First-principles data

Ba2IrO6Pa (Fm-3m) was studied in r2SCAN shifted to the HSE06 gap, where its direct absorption onset at α = 10 μm⁻¹ equals 3.86 eV, its absorption coefficient at 589 nm from direct transitions equals 0.00 per μm and its theoretical maximum power conversion efficiency of a 0.5 μm thick solar cell from direct absorption equals 1.3 %. Within r2SCAN+rVV10 shifted to the HSE06 gap, AmCl6Cs2Li (Fm-3m) is found to have a direct absorption onset at α = 10 μm⁻¹ of 6.68 eV, an absorption coefficient at 589 nm from direct transitions of 0.00 per μm and a theoretical maximum power conversion efficiency of a 0.5 μm thick solar cell from direct absorption of 2.2 %. cubic Br6Cs2LaNa was studied in r2SCAN+rVV10 shifted to the HSE06 gap, where its direct absorption onset at α = 10 μm⁻¹ equals 5.70 eV, its absorption coefficient at 589 nm from direct transitions equals 0.00 per μm and its theoretical maximum power conversion efficiency of a 0.5 μm thick solar cell from direct absorption equals 0.0 %. Within r2SCAN shifted to the HSE06 gap, BaCa3F8 (Pm-3m) is found to have a direct absorption onset at α = 10 μm⁻¹ of 9.73 eV, an absorption coefficient at 589 nm from direct transitions of 0.00 per μm and a theoretical maximum power conversion efficiency of a 0.5 μm thick solar cell from direct absorption of 0.0 %. Within r2SCAN+rVV10 shifted to the HSE06 gap, Cl2Cr2SSe (Pmm2) is found to have a direct absorption onset at α = 10 μm⁻¹ of 1.63 eV, an absorption coefficient at 589 nm from direct transitions of 20 per μm and a theoretical maximum power conversion efficiency of a 0.5 μm thick solar cell from direct absorption of 29.7 %. F6Fr2TlYb (Fm-3m) was studied in r2SCAN shifted to the HSE06 gap, where its direct absorption onset at α = 10 μm⁻¹ equals 5.51 eV, its absorption coefficient at 589 nm from direct transitions equals 0.00 per μm and its theoretical maximum power conversion efficiency of a 0.5 μm thick solar cell from direct absorption equals 0.0 %. Within r2SCAN shifted to the HSE06 gap, K2TiF6 (Fm-3m) is found to have a direct absorption onset at α = 10 μm⁻¹ of 7.57 eV, an absorption coefficient at 589 nm from direct transitions of 0.00 per μm and a theoretical maximum power conversion efficiency of a 0.5 μm thick solar cell from direct absorption of 0.0 %.